Within r²SCAN, tetragonal Y<sub>2</sub>MgRh<sub>5</sub>Ge<sub>2</sub> in P4/mbm is found to have a lightness in the CIE L*a*b* color space of 79, a colour parameter a* of 0.00, a b* (CIELAB color) of 14 and a colour coordinate C* (CIELAB) of 14.
orthorhombic La<sub>2</sub>PdAgZn<sub>4</sub> in Amm2 was studied in r²SCAN, where its lightness in the CIE L*a*b* color space equals 81, its colour parameter a* equals -4, its b* (CIELAB color) equals 6 and its colour coordinate C* (CIELAB) equals 7.
Within r²SCAN, rhombohedral Ni<sub>3</sub>Au<sub>2</sub>In<sub>2</sub> in R-3m is found to have a lightness in the CIE L*a*b* color space of 74, a colour parameter a* of 10, a b* (CIELAB color) of -2 and a colour coordinate C* (CIELAB) of 10.
Within r²SCAN, tetragonal Mg<sub>12</sub>CuIn<sub>3</sub> in P4/mmm is found to have a lightness in the CIE L*a*b* color space of 93, a colour parameter a* of 3, a b* (CIELAB color) of 0.00 and a colour coordinate C* (CIELAB) of 3.
monoclinic IrPdB in P2<sub>1</sub>/m was studied in r²SCAN, where its lightness in the CIE L*a*b* color space equals 77, its colour parameter a* equals 0.00, its b* (CIELAB color) equals 6 and its colour coordinate C* (CIELAB) equals 6.
trigonal VWP<sub>2</sub> in P-3m1 was studied in r²SCAN, where its lightness in the CIE L*a*b* color space equals 77, its colour parameter a* equals -1, its b* (CIELAB color) equals 4 and its colour coordinate C* (CIELAB) equals 4.
Within r²SCAN, YbAg in Pm-3m is found to have a lightness in the CIE L*a*b* color space of 79, a colour parameter a* of -5, a b* (CIELAB color) of -2 and a colour coordinate C* (CIELAB) of 6.
tetragonal SrBi<sub>2</sub>Sb in P4/mmm was studied in r2SCAN+rVV10, where its lightness in the CIE L*a*b* color space equals 90, its colour parameter a* equals 1, its b* (CIELAB color) equals 3 and its colour coordinate C* (CIELAB) equals 3.
Within r²SCAN, hexagonal SrRh<sub>3</sub>B<sub>2</sub> in P6/mmm is found to have a lightness in the CIE L*a*b* color space of 75, a colour parameter a* of 0.00, a b* (CIELAB color) of 10 and a colour coordinate C* (CIELAB) of 10.
orthorhombic AgCuSn<sub>2</sub>S<sub>4</sub> in Fmm2 was studied in r²SCAN, where its lightness in the CIE L*a*b* color space equals 63, its colour parameter a* equals 0.00, its b* (CIELAB color) equals 9 and its colour coordinate C* (CIELAB) equals 9.
MgRh2B in Pmma was studied in r²SCAN, where its lightness in the CIE L*a*b* color space equals 76, its colour parameter a* equals 1, its b* (CIELAB color) equals 7 and its colour coordinate C* (CIELAB) equals 7.
monoclinic Ag<sub>2</sub>TeSe<sub>2</sub> in C2/m was studied in r2SCAN+rVV10, where its lightness in the CIE L*a*b* color space equals 74, its colour parameter a* equals -2, its b* (CIELAB color) equals -4 and its colour coordinate C* (CIELAB) equals 4.
Within r²SCAN, Ni2PtSi in P4/mmm is found to have a lightness in the CIE L*a*b* color space of 85, a colour parameter a* of 0.00, a b* (CIELAB color) of 4 and a colour coordinate C* (CIELAB) of 4.
Within r²SCAN, tetragonal Ag<sub>2</sub>CuGaSe<sub>4</sub> in I-4 is found to have a lightness in the CIE L*a*b* color space of 30, a colour parameter a* of 25, a b* (CIELAB color) of -23 and a colour coordinate C* (CIELAB) of 34.
Ca4MgIn3 in R-3m was studied in r²SCAN, where its lightness in the CIE L*a*b* color space equals 80, its colour parameter a* equals -3, its b* (CIELAB color) equals -5 and its colour coordinate C* (CIELAB) equals 5.
Within r²SCAN, orthorhombic Ba<sub>4</sub>PdPt<sub>3</sub> in Pmm2 is found to have a lightness in the CIE L*a*b* color space of 72, a colour parameter a* of -1, a b* (CIELAB color) of 0.00 and a colour coordinate C* (CIELAB) of 2.
Within r²SCAN, tetragonal Ti<sub>2</sub>CrSi<sub>2</sub> in P4/mbm is found to have a lightness in the CIE L*a*b* color space of 79, a colour parameter a* of -1, a b* (CIELAB color) of 2 and a colour coordinate C* (CIELAB) of 2.
Within r²SCAN, VCr2Fe in F-43m is found to have a lightness in the CIE L*a*b* color space of 79, a colour parameter a* of -2, a b* (CIELAB color) of 1 and a colour coordinate C* (CIELAB) of 2.
Within r²SCAN, SrRu2Sb2 in I4/mmm is found to have a lightness in the CIE L*a*b* color space of 74, a colour parameter a* of -4, a b* (CIELAB color) of 12 and a colour coordinate C* (CIELAB) of 13.
Within r²SCAN, tetragonal Rh<sub>2</sub>Ir<sub>3</sub> in I4/mmm is found to have a lightness in the CIE L*a*b* color space of 91, a colour parameter a* of -1, a b* (CIELAB color) of 1 and a colour coordinate C* (CIELAB) of 1.
Within r2SCAN+rVV10, monoclinic Cs<sub>2</sub>Tl<sub>2</sub>Te<sub>2</sub>Se in C2/m is found to have a lightness in the CIE L*a*b* color space of 64, a colour parameter a* of 16, a b* (CIELAB color) of 19 and a colour coordinate C* (CIELAB) of 25.
orthorhombic MoRh<sub>2</sub>Ir in Cmcm was studied in r²SCAN, where its lightness in the CIE L*a*b* color space equals 85, its colour parameter a* equals 1, its b* (CIELAB color) equals -3 and its colour coordinate C* (CIELAB) equals 3.
Within r²SCAN, tetragonal TiNi<sub>7</sub>Sb<sub>2</sub>As<sub>2</sub> in I4/mmm is found to have a lightness in the CIE L*a*b* color space of 82, a colour parameter a* of 0.00, a b* (CIELAB color) of 5 and a colour coordinate C* (CIELAB) of 5.
Within r²SCAN, tetragonal Li<sub>2</sub>PdAuCd<sub>4</sub> in P4/mmm is found to have a lightness in the CIE L*a*b* color space of 89, a colour parameter a* of 1, a b* (CIELAB color) of 28 and a colour coordinate C* (CIELAB) of 28.
Within r²SCAN, orthorhombic NiIrCuGa in Pmmm is found to have a lightness in the CIE L*a*b* color space of 80, a colour parameter a* of 0.00, a b* (CIELAB color) of 1 and a colour coordinate C* (CIELAB) of 2.
Within r²SCAN, orthorhombic MgPd<sub>5</sub>Au<sub>6</sub> in Immm is found to have a lightness in the CIE L*a*b* color space of 80, a colour parameter a* of 1, a b* (CIELAB color) of 5 and a colour coordinate C* (CIELAB) of 5.
cubic Ti<sub>6</sub>IrAu in Pm-3 was studied in r²SCAN, where its lightness in the CIE L*a*b* color space equals 82, its colour parameter a* equals 0.00, its b* (CIELAB color) equals 11 and its colour coordinate C* (CIELAB) equals 11.
monoclinic NiIr<sub>2</sub>Zn in Cm was studied in r²SCAN, where its lightness in the CIE L*a*b* color space equals 84, its colour parameter a* equals 0.00, its b* (CIELAB color) equals 3 and its colour coordinate C* (CIELAB) equals 3.
tetragonal La<sub>3</sub>Co<sub>2</sub>(CN)<sub>2</sub>N in I4/mmm was studied in r²SCAN, where its lightness in the CIE L*a*b* color space equals 67, its colour parameter a* equals 1, its b* (CIELAB color) equals 0.00 and its colour coordinate C* (CIELAB) equals 1.
trigonal dititanium carbide in P-3m1 was studied in r²SCAN, where its lightness in the CIE L*a*b* color space equals 68, its colour parameter a* equals 2, its b* (CIELAB color) equals -5 and its colour coordinate C* (CIELAB) equals 5.
Within r²SCAN, orthorhombic Hf<sub>4</sub>Ni<sub>3</sub>Pd in Pmm2 is found to have a lightness in the CIE L*a*b* color space of 77, a colour parameter a* of 0.00, a b* (CIELAB color) of 3 and a colour coordinate C* (CIELAB) of 3.
Within r²SCAN, tetragonal ScNb<sub>2</sub>Al<sub>4</sub> in I4/mmm is found to have a lightness in the CIE L*a*b* color space of 76, a colour parameter a* of 0.00, a b* (CIELAB color) of -1 and a colour coordinate C* (CIELAB) of 1.